Simulation summary

We ran BEEF-vdW on Mg substituting for Zn (next to 12 Zn) in PdZn7 (Fm-3m) (1 in 28) (remark: doubtful: it includes the strain energy of another functional's geometry) and found that its substitution energy is -0.1 eV.
When ZnIrKH6 (P312) is calculated with DFT-r2SCAN, the electrons per atom (filled shells, K 3p) is 6.0, the band centre from the valence band top (filled shells, K 3p) is -13.11 eV, the electrons per atom (filled shells, Ir 5d) is 8.1, the band centre from the valence band top (filled shells, Ir 5d) is -1.69 eV, the electrons per atom (filled shells, Zn 3d) is 10 and the band centre from the valence band top (filled shells, Zn 3d) is -5.52 eV.
We ran r2SCAN+U on VMnO4 (Imma) (T/K = 300) and found that its median speed (heat carriers along the best direction) is 3.4 km/s and its median lifetime (heat carriers along the best direction) is 5.4 ps.
We ran r2SCAN with hybrid band edges on amorphous Ge0.9In0.1O1.95 on InGaP2 (remark: a learned potential made the glass; this method failed its lab check) and found that its electron barrier is 0.846 eV and its hole barrier is 3.683 eV.
We ran ensemble Monte Carlo (on r2SCAN's valleys corrected by HSE06, with an input set by hand) on ZnSc2O4 (Fd-3m) (bands: hse06, direction: fastest, kelvin: 300, field: 300, length: 50, height: 0.01) (remark: with an input chosen by hand) and found that its maximum drift velocity of electrons is 0.92 10⁷ cm/s, its field at which electrons reach 90% of their maximum velocity is 1600 kV/cm, its drift velocity of electrons at 300 kV/cm is 0.53 10⁷ cm/s, its mean energy of electrons at 300 kV/cm is 0.063 eV, its mean velocity of electrons over their first 50 nm at 300 kV/cm is 0.51 10⁷ cm/s and its electron mobility along the field by Monte Carlo is 51 cm²/(V s).
We ran r2SCAN+rVV10 on a random mixed crystal of Pb0.489Sr0.511Se (Fm-3m) and found that its volume is 30 Å³/atom.
When SnGa2ZnAs4 (I-42m) is calculated with DFT-PBEsol, the elastic constant C44 is 47.93 GPa, the Poisson's ratio (Hill average) is 0.259, the longitudinal speed of sound in a polycrystal is 4.587 km/s, the transverse speed of sound in a polycrystal is 2.617 km/s and the elastic Debye temperature is 301.0 K.
We ran DFT-r2SCAN on a ReFe3O8(0 1 -1) slab (P1) and found that its surface energy is 0.5 J/m2.